{"formula": "Nb₂Sn₃Se₁₀", "sg": "C2/m", "xc": "r2SCAN+rVV10", "mean distance from the Nb site to its 6 nearest neighbours [Å]": 2.621}